Computed values

crystal, space group, system, functional, remark, result
alpha-AgI3O8, -, "copper interstitial, chemical potential limit: equilibrium with host decomposition phases", r²SCAN with HSE06 band edges, -, "defect formation energy ΔHD,q (q = +2, EF = EV) -0.37 eV; defect formation energy ΔHD,q (q = +1, EF = EV) 0.58 eV; defect formation energy ΔHD,q (q = 0, EF = EV) 3.21 eV; defect formation energy ΔHD,q (q = -1, EF = EV) 4.84 eV"
Ba2GeAs2, P21/c, "Ge vacancy, in the growth that favours it most", r²SCAN+rVV10 with HSE06 band edges, -, "defect formation energy ΔHD,q (q = +2, EF = EV) 0.58 eV; defect formation energy ΔHD,q (q = 0, EF = EV) 1.32 eV; defect formation energy ΔHD,q (q = -2, EF = EV) 2.67 eV; defect formation energy ΔHD,q (q = -3, EF = EV) 3.66 eV; defect formation energy ΔHD,q (q = -4, EF = EV) 4.87 eV"
Li2CaGeO4, I-42m, "lithium antisite on the germanium site, at the allowed chemical potentials that minimize its formation energy", r²SCAN with HSE06 band edges, -, "defect formation energy ΔHD,q (q = +3, EF = EV) 1.18 eV; defect formation energy ΔHD,q (q = +2, EF = EV) 1.60 eV; defect formation energy ΔHD,q (q = 0, EF = EV) 4.46 eV; defect formation energy ΔHD,q (q = -1, EF = EV) 6.50 eV; defect formation energy ΔHD,q (q = -2, EF = EV) 8.86 eV; defect formation energy ΔHD,q (q = -3, EF = EV) 12.57 eV"
SrSiN2, P21/c, "interstitial H, in the growth that favours it most", r²SCAN with HSE06 band edges, -, "defect formation energy ΔHD,q (q = +1, EF = EV) -0.58 eV; defect formation energy ΔHD,q (q = -1, EF = EV) 4.05 eV"
YB3O6, Ibam, "Si on B's site, site 8j at 0.12 0.31 0, in the growth that favours it most", r²SCAN with HSE06 band edges, -, "defect formation energy ΔHD,q (q = +1, EF = EV) -2.60 eV; defect formation energy ΔHD,q (q = 0, EF = EV) 2.68 eV; defect formation energy ΔHD,q (q = -1, EF = EV) 6.33 eV"
Sn3TeSe8, R-3m, "missing tin atom, at the allowed chemical potentials that minimize its formation energy", r²SCAN+rVV10 with HSE06 band edges, further charges may be stable, "defect formation energy ΔHD,q (q = +1, EF = EV) 1.24 eV; defect formation energy ΔHD,q (q = 0, EF = EV) 1.37 eV; defect formation energy ΔHD,q (q = -2, EF = EV) 2.87 eV"
Sr2CaO3, P-3m1, "Li on Ca's site, in the growth that favours it most", r²SCAN with HSE06 band edges, -, "defect formation energy ΔHD,q (q = +2, EF = EV) 1.29 eV; defect formation energy ΔHD,q (q = 0, EF = EV) 1.65 eV; defect formation energy ΔHD,q (q = -1, EF = EV) 2.70 eV"
Mg3ZnTe4, P-43m, "Te vacancy, in the growth that favours it most", r²SCAN+rVV10 with HSE06 band edges, -, "defect formation energy ΔHD,q (q = +2, EF = EV) -0.02 eV; defect formation energy ΔHD,q (q = +1, EF = EV) 1.46 eV; defect formation energy ΔHD,q (q = 0, EF = EV) 2.74 eV; defect formation energy ΔHD,q (q = -1, EF = EV) 5.13 eV; defect formation energy ΔHD,q (q = -2, EF = EV) 7.77 eV"
CuGa2AsSe2, I-4m2, "carbon substituting for arsenic, at the allowed chemical potentials that minimize its formation energy", r²SCAN with HSE06 band edges, -, "defect formation energy ΔHD,q (q = 0, EF = EV) 2.07 eV; defect formation energy ΔHD,q (q = -1, EF = EV) 2.12 eV"
Ba3NF3, P21/m, "missing fluorine atom, position 2e, fractional coordinates 0.65, 0.25, 0.61, with the crystal's decomposition phases as atomic reservoirs", r²SCAN with HSE06 band edges, further charges may be stable, "defect formation energy ΔHD,q (q = +1, EF = EV) -0.90 eV; defect formation energy ΔHD,q (q = 0, EF = EV) 0.42 eV; defect formation energy ΔHD,q (q = -1, EF = EV) 3.24 eV"
CuNb13O33, C2/m, "missing oxygen atom, 4i site at (0.2, 0, 0.53), under the growth conditions most favorable for the defect", r²SCAN with HSE06 band edges, "further charges may be stable; By its imaginary polar vibration the perfect crystal would distort at 0 K, and these numbers are for the undistorted form", "defect formation energy ΔHD,q (q = 0, EF = EV) 2.75 eV"
WMoS4, P-3m1, "Re on Mo's site, in the growth that favours it most", r²SCAN+rVV10 with HSE06 band edges, -, "defect formation energy ΔHD,q (q = +1, EF = EV) 0.12 eV; defect formation energy ΔHD,q (q = 0, EF = EV) 1.01 eV; defect formation energy ΔHD,q (q = -1, EF = EV) 2.35 eV"
ErMoO4Cl, C2/m, "Tm on Er's site, in the growth that favours it most", r²SCAN with HSE06 band edges, -, "defect formation energy ΔHD,q (q = 0, EF = EV) 0.00 eV"
BaInGaF6, P3m1, "fluorine self-interstitial, at the allowed chemical potentials that minimize its formation energy", r²SCAN with HSE06 band edges, -, "defect formation energy ΔHD,q (q = +1, EF = EV) -0.40 eV; defect formation energy ΔHD,q (q = 0, EF = EV) 2.19 eV; defect formation energy ΔHD,q (q = -1, EF = EV) 3.66 eV"
InGa3As4, P-43m, "arsenic antisite on the indium site, at the allowed chemical potentials that minimize its formation energy", r²SCAN+rVV10 with HSE06 band edges, -, "defect formation energy ΔHD,q (q = +2, EF = EV) 0.26 eV; defect formation energy ΔHD,q (q = +1, EF = EV) 0.72 eV; defect formation energy ΔHD,q (q = 0, EF = EV) 1.58 eV; defect formation energy ΔHD,q (q = -1, EF = EV) 3.27 eV"
rhombohedral DyOF, -, "magnesium substituting for dysprosium, at the allowed chemical potentials that minimize its formation energy", r²SCAN with HSE06 band edges, further charges may be stable, "defect formation energy ΔHD,q (q = 0, EF = EV) 2.17 eV; defect formation energy ΔHD,q (q = -1, EF = EV) 3.79 eV"
LaMg2NbN4, Pmn21, "N vacancy, site 4b at 0.22 0.66 0.61, in the growth that favours it most", r²SCAN with HSE06 band edges, further charges may be stable, "defect formation energy ΔHD,q (q = -3, EF = EV) 12.78 eV"
Zn4TeSe3, R3m, "selenium antisite on the zinc site, under growth conditions most conducive to the defect, on the 3a site at (0, 0, 0.49)", r²SCAN+rVV10 with HSE06 band edges, further charges may be stable, "defect formation energy ΔHD,q (q = +2, EF = EV) 3.70 eV; defect formation energy ΔHD,q (q = 0, EF = EV) 2.78 eV; defect formation energy ΔHD,q (q = -1, EF = EV) 3.69 eV; defect formation energy ΔHD,q (q = -2, EF = EV) 4.80 eV"
CaTiTeO6, P312, "lanthanum substituting for calcium, at the allowed chemical potentials that minimize its formation energy", r²SCAN with HSE06 band edges, -, "defect formation energy ΔHD,q (q = +1, EF = EV) -2.97 eV"
Ba2LaNbO6, C2/m, "O vacancy, site 4i at 0.27 0 0.2, in the growth that favours it most", r²SCAN with HSE06 band edges, further charges may be stable, "defect formation energy ΔHD,q (q = +2, EF = EV) -6.54 eV; defect formation energy ΔHD,q (q = +1, EF = EV) -2.81 eV; defect formation energy ΔHD,q (q = 0, EF = EV) 1.54 eV"
Ag2CdSiTeSe3, Cm, "missing silicon atom, at the allowed chemical potentials that minimize its formation energy", r²SCAN+rVV10 with HSE06 band edges, -, "defect formation energy ΔHD,q (q = +2, EF = EV) 1.31 eV; defect formation energy ΔHD,q (q = +1, EF = EV) 1.74 eV; defect formation energy ΔHD,q (q = 0, EF = EV) 1.84 eV; defect formation energy ΔHD,q (q = -3, EF = EV) 4.93 eV"
Rb2GeS3, C2/m, "antimony substituting for germanium, at the allowed chemical potentials that minimize its formation energy", r²SCAN+rVV10 with HSE06 band edges, -, "defect formation energy ΔHD,q (q = +1, EF = EV) -0.63 eV; defect formation energy ΔHD,q (q = 0, EF = EV) 1.01 eV; defect formation energy ΔHD,q (q = -1, EF = EV) 2.90 eV"
CaSiN2, Pbca, "missing silicon atom, growth environment most conducive to this defect, lattice site 8c (0.18, 0.23, 0.44)", r²SCAN with HSE06 band edges, -, "defect formation energy ΔHD,q (q = -3, EF = EV) 12.06 eV"
2H-CuAlO2, -, "samarium substituting for copper, at the allowed chemical potentials that minimize its formation energy", r²SCAN with HSE06 band edges, -, "defect formation energy ΔHD,q (q = +2, EF = EV) 2.27 eV; defect formation energy ΔHD,q (q = +1, EF = EV) 4.61 eV; defect formation energy ΔHD,q (q = 0, EF = EV) 7.86 eV"